First-principles data

Crystal & Symmetry & Theory & Result \\
\hline
Ti$_5$WIn$_2$ & No. 139 & r2SCAN+SOC & unit cell volume 282.9 Å³; number of atoms in the cell 16 \\
BSe & Fmm2 & r2SCAN+rVV10 & unit cell volume (16 atoms) 264.0 Å³; volume per atom 16.50 Å³ \\
LaIrSi$_2$ & No. 63 & PBEsol & unit cell volume (16 atoms) 304.0 Å³ \\
KCdSb & P4/nmm & PBEsol & unit cell volume (6 atoms) 187.0 Å³ \\
HfSiC$_2$ & No. 186 & SevenNet-0 (machine-learned potential) & unit cell volume (8 atoms) 104.1 Å³ \\
Sc$_3$In$_2$N$_2$ & No. 164 & r2SCAN & unit cell volume 113.8 Å³; number of formula units Z 1 \\
SnSi$_3$ & No. 11 & MACE-MPA-0 (machine-learned potential) & unit cell volume 188.6 Å³; number of formula units Z 2 \\
Fe3Ga3Si2 & P-1 & r2SCAN & unit cell volume (Z = 2) 205.3 Å³ \\
AuAlS2 & I-42d & rSCAN & unit cell volume 331.9 Å³; number of formula units Z 4; volume per atom 20.74 Å³ \\
thallium niobate (TlNbO$_3$) & No. 99 & r2SCAN+rVV10 & unit cell volume (Z = 1) 75.85 Å³; volume per atom 15.17 Å³ \\
tin (Sn) & No. 55 & r2SCAN+rVV10 & unit cell volume 578.6 Å³; number of atoms in the cell 16 \\
Ni$_2$LiAg$_3$H$_4$ & No. 38 & PBEsol & unit cell volume (Z = 2) 194.2 Å³ \\
Mn$_2$Fe$_5$ & No. 2 & PET-OMat-S (machine-learned potential) & unit cell volume (Z = 2) 157.0 Å³ \\
Tl$_3$LaNp$_2$S$_6$ & No. 12 & r2SCAN+rVV10 & unit cell volume 663.6 Å³; number of atoms in the cell 24; volume per atom 27.65 Å³ \\
AuInO2 & P63/mmc & r2SCAN+rVV10 & unit cell volume 116.6 Å³; number of atoms in the cell 8 \\
Mg$_2$PN$_3$ & No. 36 & r2SCAN+D3(BJ) & unit cell volume 255.4 Å³; number of formula units Z 4 \\